Calculated properties

Sn2PbSi (R3m, no. 160); DFT (r2SCAN); cell volume V (hexagonal axes) 392.5 Å³; number of formula units Z 3
calcium squarate (I4_1/amd, no. 141); DFT (r2SCAN); unit cell volume 486.0 Å³; number of formula units Z 4
K3YU2S6 (C2/m, no. 12); r2SCAN+rVV10; conventional cell volume 636.2 Å³; number of atoms in the cell 24
Mn3Ni2N (P4_132, no. 213); DFT (r2SCAN); unit cell volume 264.2 Å³; number of formula units Z 4
Mg2Sn5S5Se2 (R3m); DFT (r2SCAN); unit cell volume (hexagonal axes, Z = 3) 983.4 Å³
KTmCl4 (C2/c); r2SCAN+rVV10; volume of the conventional unit cell 756.0 Å³; number of formula units Z 4
ordered In0.2Ga0.8P0.8Sb0.2 (Cm, no. 8); SevenNet-l3i5 (machine-learned potential); unit cell volume (20 atoms) 470.2 Å³; volume per atom 23.51 Å³
AgTlBr2Cl2 (Cm, no. 8); rev-vdW-DF2; conventional cell volume 327.6 Å³; number of atoms in the cell 12
Ti2NbZn3 (P4/mmm, no. 123); DFT (r2SCAN); unit cell volume 92.44 Å³; number of formula units Z 1
ordered Ga0.375Al0.625P0.125As0.875 (Pm, no. 6); hybrid DFT (HSE06); unit-cell volume 360.6 Å³; number of atoms in the cell 16
Ag4SnGeSe2Te4 (Cm); DFT (r2SCAN); unit cell volume 730.6 Å³; number of atoms in the cell 24
Cr2ClF5 (C2); r2SCAN+U; unit-cell volume 215.0 Å³; number of formula units Z 2
silicon carbide (R-3m, no. 166); DFT (PBE); unit cell volume (hexagonal axes) 133.1 Å³; number of atoms in the cell 12
EuNiGa6 (P4/mmm); DFT (PBEsol); cell volume V 139.1 Å³; number of atoms in the cell 8
Pd2PtSn (P4/mmm); DFT (r2SCAN); cell volume V 64.40 Å³; number of atoms in the cell 4
TaRh (Pm-3m, no. 221); DFT (r2SCAN); unit cell volume 32.07 Å³; number of atoms in the cell 2; volume per atom 16.04 Å³
Ag3Hg2In3Te8 (P-4); r2SCAN+rVV10; unit-cell volume 540.2 Å³; number of atoms in the cell 16
In2GaAlP3Sb (Cm); PET-OMAD-S (machine-learned potential); conventional cell volume (16 atoms) 395.4 Å³
YAl2N3 (Cmc2_1, no. 36); PET-MAD-S 1.6 (machine-learned potential); unit cell volume 298.8 Å³; number of formula units Z 4
LiZnSbO4 (I-4, no. 82); SevenNet-l3i5+D3(BJ) (machine-learned potential); unit-cell volume 195.7 Å³; number of formula units Z 2
SrCaTi2O6 (I-42m, no. 121); rigid-ion Morse (force field); conventional cell volume 234.1 Å³; number of formula units Z 2; volume per atom 11.70 Å³
SrCuBi (Cmcm, no. 63); r2SCAN+D3(BJ)-ATM; unit-cell volume 326.0 Å³; number of atoms in the cell 12
KHF2 (Pnnm); DFT (r2SCAN); unit cell volume 128.6 Å³; number of formula units Z 2
C14H11LiO4 (P-1, no. 2); r2SCAN+rVV10; volume of the conventional unit cell (Z = 2) 574.8 Å³